Calculations on p-type transport in ZnAl4As4Se (R3m) with HSE06+SOC yield a Seebeck coefficient at 900 K (doping 1e+18 per cm³) of 629 μV/K, a Seebeck coefficient at 900 K (doping 1e+19 per cm³) of 432 μV/K, a Seebeck coefficient at 900 K (doping 1e+20 per cm³) of 248 μV/K and a Seebeck coefficient at 900 K (doping 1e+21 per cm³) of 113 μV/K.
With r2SCAN+SOC, we obtain for p-type transport in aluminum niobate (Pbcn) a Seebeck coefficient at 900 K (doping 1e+18 per cm³) of 811 μV/K, a Seebeck coefficient at 900 K (doping 1e+19 per cm³) of 613 μV/K, a Seebeck coefficient at 900 K (doping 1e+20 per cm³) of 416 μV/K and a Seebeck coefficient at 900 K (doping 1e+21 per cm³) of 229 μV/K.
Calculations on negative charge carriers (e⁻) in La2Si4CN6 (Pnma) with HSE06+SOC yield a Seebeck coefficient at 900 K (doping 1e+18 per cm³) of -680 μV/K, a Seebeck coefficient at 900 K (doping 1e+19 per cm³) of -482 μV/K, a Seebeck coefficient at 900 K (doping 1e+20 per cm³) of -286 μV/K and a Seebeck coefficient at 900 K (doping 1e+21 per cm³) of -104 μV/K.
Calculations on p-type transport in Ba6ZrO8 (Fm-3m) with HSE06+SOC yield a Seebeck coefficient at 900 K (doping 1e+18 per cm³) of 825 μV/K, a Seebeck coefficient at 900 K (doping 1e+19 per cm³) of 627 μV/K, a Seebeck coefficient at 900 K (doping 1e+20 per cm³) of 429 μV/K and a Seebeck coefficient at 900 K (doping 1e+21 per cm³) of 235 μV/K.
Calculations on electrons in Na2PtO2 (Immm) with HSE06+SOC yield a Seebeck coefficient at 900 K (doping 1e+18 per cm³) of -733 μV/K, a Seebeck coefficient at 900 K (doping 1e+19 per cm³) of -535 μV/K, a Seebeck coefficient at 900 K (doping 1e+20 per cm³) of -337 μV/K and a Seebeck coefficient at 900 K (doping 1e+21 per cm³) of -147 μV/K.
Calculations on negative charge carriers (e⁻) in BaCa2P2 (P-3m1) with r2SCAN+SOC yield a Seebeck coefficient at 900 K (doping 1e+18 per cm³) of -679 μV/K, a Seebeck coefficient at 900 K (doping 1e+19 per cm³) of -481 μV/K, a Seebeck coefficient at 900 K (doping 1e+20 per cm³) of -286 μV/K and a Seebeck coefficient at 900 K (doping 1e+21 per cm³) of -113 μV/K.
Calculations on negative charge carriers (e⁻) in BaTe3O8 (C2/c) with HSE06+SOC yield a Seebeck coefficient at 900 K (doping 1e+18 per cm³) of -705 μV/K, a Seebeck coefficient at 900 K (doping 1e+19 per cm³) of -507 μV/K, a Seebeck coefficient at 900 K (doping 1e+20 per cm³) of -311 μV/K and a Seebeck coefficient at 900 K (doping 1e+21 per cm³) of -126 μV/K.
Calculations on negative charge carriers (e⁻) in Cs3ZnCl5 (I4/mcm) with HSE06+SOC yield a Seebeck coefficient at 900 K (doping 1e+18 per cm³) of -526 μV/K, a Seebeck coefficient at 900 K (doping 1e+19 per cm³) of -330 μV/K and a Seebeck coefficient at 900 K (doping 1e+20 per cm³) of -149 μV/K.
With HSE06+SOC, we obtain for p-type transport in Pb2HgO2Cl2 (C2/m) a Seebeck coefficient at 900 K (doping 1e+18 per cm³) of 663 μV/K, a Seebeck coefficient at 900 K (doping 1e+19 per cm³) of 465 μV/K, a Seebeck coefficient at 900 K (doping 1e+20 per cm³) of 275 μV/K and a Seebeck coefficient at 900 K (doping 1e+21 per cm³) of 120 μV/K.
With r2SCAN+SOC, we obtain for negative charge carriers (e⁻) in La2Ag2Ti3O10 (I4/mmm) a Seebeck coefficient at 900 K (doping 1e+18 per cm³) of -580 μV/K, a Seebeck coefficient at 900 K (doping 1e+19 per cm³) of -383 μV/K, a Seebeck coefficient at 900 K (doping 1e+20 per cm³) of -193 μV/K and a Seebeck coefficient at 900 K (doping 1e+21 per cm³) of -95 μV/K.
With r2SCAN+SOC, we obtain for electrons in Bi2ZnF8 (C2/m) a Seebeck coefficient at 900 K (doping 1e+18 per cm³) of -779 μV/K, a Seebeck coefficient at 900 K (doping 1e+19 per cm³) of -581 μV/K, a Seebeck coefficient at 900 K (doping 1e+20 per cm³) of -383 μV/K and a Seebeck coefficient at 900 K (doping 1e+21 per cm³) of -190 μV/K.
Calculations on negative charge carriers (e⁻) in alpha-(UO2)2(C2O4)(OH)2·2H2O with HSE06+SOC (remark: The electrons are so heavy that they may hop rather than move in bands, which the calculation assumes) yield a Seebeck coefficient at 900 K (doping 1e+18 per cm³) of -865 μV/K, a Seebeck coefficient at 900 K (doping 1e+19 per cm³) of -666 μV/K, a Seebeck coefficient at 900 K (doping 1e+20 per cm³) of -468 μV/K and a Seebeck coefficient at 900 K (doping 1e+21 per cm³) of -267 μV/K.